## CrNdO4 in I41/amd
SOGGA results
remark: other calculations of this phase find no net moment
magnetic moment: 4.00 μB per formula unit